compound, symmetry, system, method, result
La2CdCu, Amm2, -, HSE06 hybrid DFT, electronic density of states near the Fermi level (within about 0.2 eV) 0.654 states/eV per atom; Fermi velocity averaged over the Fermi surface 3.329 10⁵ m/s
KHg(CN)2I, Cmcm, -, HSE06 hybrid DFT, calculated E_gap 3.55 eV
MgZn3Se4, I-42m, "Al on Zn's site, site 2b at 0 0 0.5", r²SCAN with HSE06 band edges, (+/0) defect level above the top of the valence band 2.65 eV; (+/0) defect level below the bottom of the conduction band 0.03 eV
AgRuO3, R-3, -, r2SCAN meta-GGA, n(Ag 4d) per atom summed over filled states 9.8; DOS-weighted average of E − E_VBM over occupied Ag 4d states -2.40 eV; n(Ru 4d) per atom summed over filled states 5.6; DOS-weighted average of E − E_VBM over occupied Ru 4d states -4.43 eV; n(O 2p) per atom summed over filled states 4.9; DOS-weighted average of E − E_VBM over occupied O 2p states -4.19 eV
Ba2Au, I41/amd, "gold-site nickel, 1 of 8 replaced", HSE06 hybrid DFT, electronic density of states near the Fermi level (within about 0.4 eV) 0.695 states/eV per atom
MgRhIrZn, F-43m, -, r2SCAN meta-GGA, "ε″ (interband, 3 eV) 11; ε″ (interband, 5 eV) 6.5"
P6422 TaSi2 (0001)/Fm-3m VN (100) junction, -, -, r²SCAN+rVV10, work of separation per unit area 2.42 J/m²; shortest interatomic distance across the interface 2.14 Å; interfacial contact potential 0.62 eV
Cu2CdSiTe2S2, C2, -, r2SCAN meta-GGA, rms displacement u_rms of Si along [100] at T = 298 K 0.092 Å; rms vibrational amplitude of Si in the b direction at 298 K 0.095 Å; Si c-axis RMS displacement at 298 K 0.094 Å; rms displacement u_rms of Te along [100] at T = 298 K 0.106 Å; rms vibrational amplitude of Te in the b direction at 298 K 0.103 Å; Te c-axis RMS displacement at 298 K 0.100 Å